First-principles data

ZnPdRhHf (I-4m2, tetragonal) | DFT-PBEsol | DOS within ~0.2 eV of EF 0.315 states/eV per atom | average vF 6.467 10⁵ m/s | G_VRH 67.25 GPa | VRH Young's modulus 180.2 GPa | elastic stiffness constant C11 233.2 GPa | elastic stiffness constant C12 156.0 GPa
Ga3Ir2Sr3 (Cmcm, orthorhombic) | DFT-r2SCAN | plasma frequency 2.66 eV | root mean square (RMS) electron velocity on the Fermi surface 3.23 ×10⁵ m/s | ρ·λ 26.4 ×10⁻¹⁶ Ω m² | min. plasma freq. 1.45 eV | Drude plasma energy (maximum over directions) 3.24 eV | ρλ product along the best axis 18.0 ×10⁻¹⁶ Ω m²
SnHgCu2Te2Se2 (C2, monoclinic) | r2SCAN+rVV10 | elongation of the Wulff polyhedron 1.02 | flatness of the crystal's equilibrium form 1.11 | dominant facet family's share of the equilibrium crystal shape (ECS) area 18 % | average surface energy of the equilibrium crystal shape 0.462 J/m^2 | E_form (5 nm NP) -0.137 eV/atom | particle sphericity from the Wulff construction 0.95
Sc7C2Cl10 (C2/m) | DFT-r2SCAN | compression modulus 36 GPa
Cr12Ga2Zn3Se24 (I-4m2, tetragonal) | DFT-r2SCAN | 3d orbital population per Zn atom (occupied states) 10 | VBM-referenced center of mass of the occupied Zn 3d partial DOS -7.15 eV | 4s orbital population per Ga atom (occupied states) 1.1 | VBM-referenced center of mass of the occupied Ga 4s partial DOS -7.74 eV | 4p orbital population per Ga atom (occupied states) 1.7 | 3d orbital population per Cr atom (occupied states) 4.7
ZnRu2Si (Cmcm, orthorhombic) | DFT-r2SCAN | L* (CIELAB colour) 80 | CIE 1976 a* coordinate 2 | CIELAB b* 4 | CIELAB chroma C* 4
CSe (Pnma, orthorhombic) | PBE0-1/3 | calculated band gap Eg 5.6 eV
BeGeAsP (I2_12_12_1, orthorhombic) | DFT-r2SCAN | one-dimensional √⟨u²⟩ for As at 0 K 3.9 pm | one-dimensional √⟨u²⟩ for As at 300 K 7.4 pm
MnSO4 (Pmn21) | r2SCAN+U | modulus of elasticity in shear 35.4 GPa | Young modulus 91.3 GPa | negative ratio of transverse to axial strain 0.29 | crystal density 3.61 g/cm^3 | incompressibility K 70.9 GPa | universal anisotropic index 0.20; vs measured: MnSO4 (α, Cmcm): density 3.46 g/cm³ (X-ray density, from lattice constants)
AlMoFe2 (Fm-3m, cubic) | DFT-r2SCAN | net magnetic moment μ 0.0 Bohr magnetons per atom
AlCdGeN3 (P2_1, monoclinic) | DFT-r2SCAN | atomic volume 12 A^3/atom
InNi2Pt3 (P4/mmm, tetragonal) | DFT-r2SCAN (remark: doubtful: the result may have an error that comes from the set-up or the analysis) | lowest zone-centre optic mode frequency (negative when imaginary) -69.49 cm-1
V4CaO10 (Pmm2, orthorhombic) | DFT-HSE06 | phonon MFP at 50% of cumulative κL at 300 K from the HSE06 Boltzmann transport equation 13.3 nm | relative contribution of four-phonon processes to the scattering of heat-carrying modes at 300 K, from the Boltzmann transport equation with HSE06 16.5 % | HSE06 lattice thermal conductivity for 50 nm grains normalized to the bulk value at 300 K 68.9 %
Cs2SCl4 (I4/mmm, tetragonal) | r2SCAN+rVV10 | CBM effective mass 1.00 mₑ
SmPrNa2Se4 (P2/m, monoclinic) | r2SCAN+rVV10 | CBM effective mass 0.52 mₑ
SnInHoCl6 (P312, trigonal) | r2SCAN+rVV10 shifted to the HSE06 gap | long-wavelength refractive index 1.95 | electronic part of the relative permittivity (εel) 3.79 | n at 589 nm 2.02 | Δn (long-wavelength limit) 0.051 | birefringence (λ = 589 nm) 0.056 | Abbe number Vd 17